First-principles data

CS2 (R-3c), at 8 GPa; rVV10; lowest ω_opt(Γ) (< 0 if imaginary) 41.58 1/cm
In2GaAl2Sb5 (R3m), at 1 GPa; PET-OMat-S (machine-learned potential); lowest ω_opt(Γ) (< 0 if imaginary) 25.29 1/cm